DFT results

Calculations on a (100)-oriented surface of Ni2SrSi (space group Pmmn, #59) (d_slab = 4.0 Å) with LDA yield a vacuum work function of 3.59 eV.
Calculations on the (001) surface of Au2PdIn (space group P4/mmm) (ending in PdIn over 2 Au) with r²SCAN yield a vacuum work function of 4.38 eV.
With HISS, we obtain for a (11-20)-oriented surface of GaMg3 (space group P-6m2, #187) (d_slab = 4.8 Å) a vacuum work function of 3.45 eV.
Calculations on a (110)-oriented surface of GaPdNb (space group I4mm, #107) (d_slab = 12.3 Å) with TM yield a vacuum work function of 4.30 eV.